DFT results

- As2O8Rb2Zr in P-3: DFT-r2SCAN occupation n_4p per As atom 1.2, mean energy of the filled arsenic 4p states measured from the valence band edge -4.12 eV, occupation n_2p per O atom 5.0, mean energy of the filled oxygen 2p states measured from the valence band edge -1.74 eV
- europium stannate pyrochlore: DFT-r2SCAN occupation n_5d per Eu atom 1.1, mean energy of the filled europium 5d states measured from the valence band edge -2.76 eV, occupation n_4f per Eu atom 6.2, mean energy of the filled europium 4f states measured from the valence band edge -0.94 eV, occupation n_5s per Sn atom 0.7, mean energy of the filled tin 5s states measured from the valence band edge -6.38 eV
- Ag2La2O2SSe in P4mm: DFT-r2SCAN occupation n_2p per O atom 4.7, mean energy of the filled oxygen 2p states measured from the valence band edge -2.88 eV, occupation n_4p per Se atom 4.8, mean energy of the filled selenium 4p states measured from the valence band edge -2.24 eV, occupation n_3p per S atom 4.9, mean energy of the filled sulfur 3p states measured from the valence band edge -2.54 eV
- Cd2FSb5Sr5 in Cmcm: r2SCAN+rVV10 occupation n_4d per Cd atom 10, occupied Cd 4d band center relative to the Fermi level -9.12 eV, occupation n_5s per Sb atom 1.8, occupied Sb 5s band center relative to the Fermi level -9.01 eV, occupation n_5p per Sb atom 4.6, occupied Sb 5p band center relative to the Fermi level -2.04 eV
- CNO2Y4 in I4/mmm: DFT-r2SCAN occupation n_4d per Y atom 1.6, occupied Y 4d band center relative to the Fermi level -3.74 eV, occupation n_2p per C atom 3.4, occupied C 2p band center relative to the Fermi level -2.22 eV, occupation n_2p per O atom 4.9, occupied O 2p band center relative to the Fermi level -6.08 eV
- B10La2O19Y in C2: DFT-r2SCAN occupation n_5d per La atom 0.9, occupied La 5d band center relative to the Fermi level -8.36 eV, occupation n_4f per La atom 0.3, occupied La 4f band center relative to the Fermi level -3.31 eV, occupation n_4d per Y atom 1.2, occupied Y 4d band center relative to the Fermi level -5.87 eV
- FeMnNi6 in P4/mmm: DFT-r2SCAN occupation n_3d per Mn atom 5.7, occupied Mn 3d band center relative to the Fermi level -2.65 eV, occupation n_3d per Fe atom 6.6, occupied Fe 3d band center relative to the Fermi level -3.68 eV, occupation n_3d per Ni atom 8.8, occupied Ni 3d band center relative to the Fermi level -2.34 eV
- AsLiMoO6 in P21: DFT-r2SCAN occupation n_2p per O atom 4.8, mean energy of the filled oxygen 2p states measured from the valence band edge -2.40 eV
- γ-ammonium fluosilicate: r2SCAN+rVV10 occupation n_2p per F atom 5.7, mean energy of the filled fluorine 2p states measured from the valence band edge -1.64 eV
- ScTc2O8Cl in P-3m1: DFT-r2SCAN occupation n_3d per Sc atom 1.1, mean energy of the filled scandium 3d states measured from the valence band edge -3.53 eV, occupation n_4d per Tc atom 4.2, mean energy of the filled technetium 4d states measured from the valence band edge -5.31 eV, occupation n_2p per O atom 4.6, mean energy of the filled oxygen 2p states measured from the valence band edge -3.01 eV
- Y5In4Al in P4/mmm: DFT-r2SCAN occupation n_4d per Y atom 2.1, occupied Y 4d band center relative to the Fermi level -2.07 eV, occupation n_5s per In atom 1.2, occupied In 5s band center relative to the Fermi level -5.97 eV, occupation n_5p per In atom 2.2, occupied In 5p band center relative to the Fermi level -2.29 eV
- CuMg2Zn in Cmcm: DFT-r2SCAN occupation n_3d per Cu atom 9.8, occupied Cu 3d band center relative to the Fermi level -3.43 eV, occupation n_3d per Zn atom 10, occupied Zn 3d band center relative to the Fermi level -7.71 eV
- monazite-type AmO4P: DFT-r2SCAN occupation n_6d per Am atom 1.1, mean energy of the filled americium 6d states measured from the valence band edge -5.20 eV, occupation n_5f per Am atom 6.2, mean energy of the filled americium 5f states measured from the valence band edge -0.63 eV, occupation n_3p per P atom 1.0, mean energy of the filled phosphorus 3p states measured from the valence band edge -6.78 eV
- Cu8Mg3Zr in P3m1: DFT-r2SCAN occupation n_4d per Zr atom 3.5, occupied Zr 4d band center relative to the Fermi level -2.28 eV, occupation n_3d per Cu atom 9.8, occupied Cu 3d band center relative to the Fermi level -3.22 eV
- MoSe2Te4W2 in P3m1: r2SCAN+rVV10 occupation n_5p per Te atom 4.1, mean energy of the filled tellurium 5p states measured from the valence band edge -3.32 eV, occupation n_4p per Se atom 4.2, mean energy of the filled selenium 4p states measured from the valence band edge -3.85 eV
- Li2In2SiS6 in Cc: DFT-r2SCAN occupation n_5s per In atom 0.9, mean energy of the filled indium 5s states measured from the valence band edge -5.70 eV, occupation n_5p per In atom 1.5, occupation n_3p per Si atom 2.2, occupation n_3p per S atom 4.8, mean energy of the filled sulfur 3p states measured from the valence band edge -1.85 eV
- La2NiSb in Pnma: r2SCAN+rVV10 occupation n_5d per La atom 2.2, occupied La 5d band center relative to the Fermi level -2.07 eV, occupation n_4f per La atom 0.2, occupied La 4f band center relative to the Fermi level -1.63 eV, occupation n_3d per Ni atom 8.8, occupied Ni 3d band center relative to the Fermi level -1.84 eV
- Ca6EuO17P4 in R-3m: DFT-r2SCAN occupation n_2p per O atom 5.1, mean energy of the filled oxygen 2p states measured from the valence band edge -6.46 eV
- Cl12Na2Sr5 in C2/m: r2SCAN+rVV10 occupation n_3p per Cl atom 5.8, mean energy of the filled chlorine 3p states measured from the valence band edge -1.56 eV
- ScZr2GaC in P4/mmm: DFT-r2SCAN occupation n_4p per Ga atom 2.6, occupied Ga 4p band center relative to the Fermi level -2.17 eV, occupation n_2p per C atom 3.4, occupied C 2p band center relative to the Fermi level -3.37 eV
- Ag3Ge4InSr2 in P-4m2: DFT-r2SCAN occupation n_4d per Ag atom 9.8, occupied Ag 4d band center relative to the Fermi level -5.26 eV, occupation n_5s per In atom 1.1, occupied In 5s band center relative to the Fermi level -6.38 eV, occupation n_5p per In atom 2.1, occupied In 5p band center relative to the Fermi level -4.12 eV
- InSn2Te4 in I-42d: r2SCAN+rVV10 occupation n_5s per In atom 1.2, occupied In 5s band center relative to the Fermi level -5.90 eV, occupation n_5p per In atom 1.7, occupation n_5s per Sn atom 1.7, occupied Sn 5s band center relative to the Fermi level -6.38 eV, occupation n_5p per Sn atom 2.1
- HfNF in Pmmn: r2SCAN+rVV10 occupation n_5d per Hf atom 1.8, mean energy of the filled hafnium 5d states measured from the valence band edge -4.30 eV, occupation n_2p per N atom 4.2, mean energy of the filled nitrogen 2p states measured from the valence band edge -2.99 eV, occupation n_2p per F atom 5.6, mean energy of the filled fluorine 2p states measured from the valence band edge -6.25 eV
- BaLaAu2Sn2 in P-3m1: DFT-r2SCAN occupation n_5d per Au atom 9.6, occupied Au 5d band center relative to the Fermi level -4.52 eV, occupation n_5s per Sn atom 1.5, occupied Sn 5s band center relative to the Fermi level -7.18 eV, occupation n_5p per Sn atom 3.3, occupied Sn 5p band center relative to the Fermi level -1.90 eV